| Compound | Symmetry | Theory | Mean Bader charge (Cr) [e] | Mean Bader charge (Ti) [e] | Mean Bader charge (Te) [e] |
|---|---|---|---|---|---|
| CrTi3Te6 | R-3 | r2SCAN meta-GGA | 0.95 | 1.44 | -0.88 |